Computed values

PBEsol run on ScMg2N (R-3m) finished: volume of the conventional unit cell (hexagonal axes, Z = 3) = 207.6 Å³
PBEsol run on Cu3Si2 (R-3m) finished: cell volume V (hexagonal axes) = 182.1 Å³, number of formula units Z = 3
PET-OMAD-S (machine-learned potential) run on ScNaO2 (R3m) finished: conventional cell volume (hexagonal axes, 12 atoms) = 142.2 Å³
B1WC run on AuBa2N (R-3m) finished: unit cell volume (hexagonal axes) = 323.9 Å³, number of atoms in the cell = 12